Simulation summary

MgLa2GeO6 [R-3], Cr substituting for Ge, 1 in 4 by GGA-PBEsol -> substitutional energy -0.2 eV
Ca2Y4Ag3 [Amm2] by rMS-RPBEl (remark: doubtful: it includes the strain energy of another functional's geometry) -> formation energy referenced to the P-62m phases of Ca₂Ag and Y₂Ag 75.16 meV per atom
KNbO₃(010) (Amm2)/ZnSe(110) (F-43m) heterojunction by r2SCAN+rVV10 with HSE06 band edges -> valence band offset Ev(KNbO₃) − Ev(ZnSe) -3.20 eV, conduction band offset Ec(KNbO₃) − Ec(ZnSe) -2.25 eV
YPd4Cu3 [P4/mmm] by r²SCAN -> interband imaginary permittivity ε″ at 3 eV 16, interband imaginary permittivity ε″ at 5 eV 5.4
Al₀.₆₈₇₅Ga₀.₃₁₂₅As₀.₆₈₇₅P₀.₃₁₂₅/Zn₀.₈₁₂₅Mg₀.₁₈₇₅S₀.₂₅Se₀.₇₅ interface (substrate: GaAs(110)) by HSE06 with spin–orbit coupling -> valence band offset Ev(Al₀.₆₈₇₅Ga₀.₃₁₂₅As₀.₆₈₇₅P₀.₃₁₂₅) − Ev(Zn₀.₈₁₂₅Mg₀.₁₈₇₅S₀.₂₅Se₀.₇₅) 0.886 eV, theoretical energy gap of Al₀.₆₈₇₅Ga₀.₃₁₂₅As₀.₆₈₇₅P₀.₃₁₂₅ 1.962 eV, theoretical energy gap of Zn₀.₈₁₂₅Mg₀.₁₈₇₅S₀.₂₅Se₀.₇₅ 2.629 eV
La5IrIn [P4/mmm] by r²SCAN -> avg. Bader charge (La) 0.87 e, avg. Bader charge (Ir) -2.44 e, avg. Bader charge (In) -1.90 e
monoclinic Bi₃SbS₆ [P2₁/m] by r²SCAN -> magnetization M 0.0 Bohr magnetons per atom
orthorhombic SrCa₂ZnSe₄ [Cmcm] by r2SCAN+rVV10 -> electric field gradient Vzz at Sr -2.56 ×10²¹ V/m², asymmetry parameter of the electric field gradient at Sr 0.08, magnitude of CQ(Sr) 18.9 MHz, frequency of the uppermost Sr NQR line 3.15 MHz, electric field gradient Vzz at Ca 1.54 ×10²¹ V/m², asymmetry parameter of the electric field gradient at Ca 0.04